First-principles data

Calculations on monoclinic Tl5AmS4 (thallium americium sulfide) (C2/m) with r²SCAN+rVV10 yield a current spin polarisation P of 100 %.

With r²SCAN, we obtain for trigonal RbPtTeO6 (P312) a current spin polarisation P of -100 %.